DFT results

hexagonal BaRh2 in P6_3/mmc by r2SCAN → calculated E_g 0.0 eV [lab value: BaRh2 (C15, Fd-3m): band gap 0 eV (a metal, no gap)]
tetragonal HfZr4C4P in I4/mmm by MACE-MPA-0 (machine-learned potential) → volume 14 A^3/atom
amorphous C78H14Si8 at 2.128 g/cm³ by r2SCAN+rVV10 (remark: a learned potential made the glass) → Young modulus 191.240 GPa, average coordination number 3.213, mean nearest-neighbour bond distance 1.541 Å, formation energy E_f 0.408 eV/atom, pressure 0.848 GPa
cubic AgBC4N4 in P-43m, +2.25% strain along [111], no Poisson relaxation by PBEsol → static relative permittivity 3
orthorhombic LiNb3Cl8 in Cmce by r2SCAN → shear modulus of elasticity 13.4 GPa, Young modulus 34.0 GPa, ν 0.27, calculated density 3.27 g cm⁻³, B 24.1 GPa, elastic anisotropy (universal index) 0.11
monoclinic Ba3Ti2VO9 in C2/m by r2SCAN+U → electric field gradient (EFG) V_zz at titanium nuclei 3.82 ×10²¹ V/m², EFG asymmetry parameter η at the Ti site 0.04, Ti NQCC (absolute value) 22.8 MHz, highest-frequency Ti NQR line 4.88 MHz, electric field gradient (EFG) V_zz at vanadium nuclei -0.20 ×10²¹ V/m², EFG asymmetry parameter η at the V site 0.24
RbAuPo in Pmma by r2SCAN+rVV10 → total magnetic moment per atom 0.0 μ_B/atom
rhombohedral W6Mo in R-3 by r2SCAN → electric field gradient (EFG) V_zz at tungsten nuclei 1.41 ×10²¹ V/m², EFG asymmetry parameter η at the W site 0.07, electric field gradient (EFG) V_zz at molybdenum nuclei 1.04 ×10²¹ V/m², EFG asymmetry parameter η at the Mo site 0.00, Mo NQCC (absolute value) 0.552 MHz, highest-frequency Mo NQR line 0.166 MHz
tetragonal LiCrAl6 in P4/mmm by r2SCAN → number of 3d electrons per chromium atom in filled states 5.3, chromium 3d band centre (filled states only, Fermi level at zero) -2.12 eV, number of 3p electrons per aluminum atom in filled states 2.3, aluminum 3p band centre (filled states only, Fermi level at zero) -4.07 eV
monoclinic AgSiF5(1 1 -1) surface in C2/c, outermost layer Ag, subsurface F, from the bulk band edges by r2SCAN → surface electron affinity 3.0 eV
tetragonal Sc2Ru5SiB2 in P4/mbm by r2SCAN → number of 2p electrons per boron atom in filled states 2.4, boron 2p band centre (filled states only, Fermi level at zero) -3.89 eV
Sr2CuAg3 in Fmmm by r2SCAN → electric field gradient (EFG) V_zz at copper nuclei 3.83 ×10²¹ V/m², EFG asymmetry parameter η at the Cu site 0.01, Cu NQCC (absolute value) 20.4 MHz, highest-frequency Cu NQR line 10.2 MHz
monoclinic Ba4CoFeN4 in P2_1/m by r2SCAN → ΔH_f -0.6 eV/atom
triclinic Li2InAlSeS3 in P1 by r2SCAN → static relative permittivity 7
KLi2Bi in Pmmn by r2SCAN shifted to the HSE06 gap + spin-orbit coupling → calculated onset–gap separation (E_onset − E_gap) 0.19 eV, photon energy hν at the 10 per micron onset of direct absorption 2.05 eV, coefficient of direct absorption for 589 nm light 12 per μm, ideal solar cell efficiency η (thickness L = 0.5 μm, direct absorption) 14.2 %
LaYCu2O2S2 in P4mm by r2SCAN → electric field gradient (EFG) V_zz at copper nuclei -1.08 ×10²¹ V/m², EFG asymmetry parameter η at the Cu site 0.36, Cu NQCC (absolute value) 5.72 MHz, highest-frequency Cu NQR line 2.92 MHz, electric field gradient (EFG) V_zz at oxygen nuclei -1.48 ×10²¹ V/m², EFG asymmetry parameter η at the O site 0.38
orthorhombic Ca4As3 in Pbam, substitutional O on the As site (O_{As}), on the 4g position, fractional coordinates 0.14, 0.86, 0 by r2SCAN+rVV10 with HSE06 band edges (remark: further charges may be stable) → donor level (+1/0) above E_v 0.90 eV, donor level (+1/0) below E_c 0.22 eV
Heusler Ru2NbGa in Fm-3m, elements: metals by r2SCAN → formation energy E_f of the most favorable swap defect between two different elements 1.40 eV
monoclinic Sr2Ni(PO4)2 in P2_1/c by r2SCAN+U → saturation magnetic polarisation J_s 0.045 T
Sr2AlBiO6 in I4/m by PBEsol (remark: doubtful) → ε_∞ (isotropic average) 5.149, static refractive index n(0) averaged over directions 2.269
HfZrO4 in Pc, vacancy–Ga complex (V_{O}–Ga_{Hf}), ordered arrangement of the alloy atoms by r2SCAN → metastable donor level (+1/0) above E_v 3.33 eV, metastable acceptor level (0/-1) above E_v 2.56 eV
cubic NaBa2O6Br in Fm-3m, fixed NaBa2O6I cell by WC → calculated E_g 0.7 eV
monoclinic SrLa2Re4O12 in Pm, transition: Néel by HSE06 fit to orders, Monte Carlo → T_N (HSE06, fit to magnetic configurations) 1077 K
rhombohedral AcAlF6 in R-3m, at p = 8 GPa by r2SCAN (remark: without LO-TO splitting) → highest Γ-point phonon frequency 652 cm⁻¹
rhombohedral Li4Ta3NbO12 in R3, temperature: 300 K by r2SCAN → cubic anharmonicity of the forces at classical thermal amplitudes as a percentage of the harmonic term 15, 100 × τ_4ph⁻¹/τ_total⁻¹ for heat-carrying modes 6, percentage contribution of tunneling to thermal conductivity 13
orthorhombic RhPS in Pca2_1 by r2SCAN → maximum polar-mode LO frequency ω_LO 483 cm⁻¹
cubic Fr2AgBiBr6 in Fm-3m by r2SCAN shifted to the HSE06 gap + spin-orbit coupling → coefficient of direct absorption for 589 nm light 0.00 per μm, ideal solar cell efficiency η (thickness L = 0.5 μm, direct absorption) 9.5 %
triclinic C8H16CoO12 in P-1 by r2SCAN+U+rVV10 → stiffness matrix element C44 13.0 GPa, stiffness matrix element C55 10.3 GPa, stiffness matrix element C66 5.4 GPa, stiffness matrix element C14 -0.1 GPa, stiffness matrix element C15 2.0 GPa, stiffness matrix element C16 -0.5 GPa
orthorhombic TiNi2Pd3 in Cmmm by r2SCAN → reflectance at 450 nm 65 %, reflectance at 550 nm 65 %, reflectance at 633 nm 63 %, reflectance at 650 nm 63 %
monoclinic Na3ScF6, Sc self-interstitial (Sc_{i}), in the growth limit that most favours this defect by r2SCAN with HSE06 band edges → E_form at the VBM (q = -1) 12.94 eV
trigonal Sc2V4O9 in P-3c1 by HSE06 → ΔH_f -3.1 eV/atom
rhombohedral Fe3Ni(24-61) surface in R-3m by r2SCAN → electron work function 4.2 eV